Crystal & Method & Remark & Conduction band offset of the film with respect to the substrate [eV] \\
\hline
tetragonal CuAlSe2(110) on top of tetragonal CuInS2(110), coincidence cell 2 & r2SCAN+rVV10 & this method missed its lab check & 1.19 \\
cubic Si(111) on top of orthorhombic SrCaGe(100) & r2SCAN+rVV10 with HSE06 band edges & - & 0.08 \\